Computed values

Pd4Ca2As3P (P-4m2) by r2SCAN → E_hull 61 meV atom⁻¹, cohesive energy Ec 4.04 eV/atom, density of states at the Fermi level 0.42 per eV per atom, band-structure Sommerfeld coefficient γ_band 9.8 mJ/(mol K²), theoretical density 6.76 g/cm^3
GaZnTi6 (Pm-3) by PBEsol+DMFT → electronic heat capacity coefficient 10.912 mJ/(mol K²)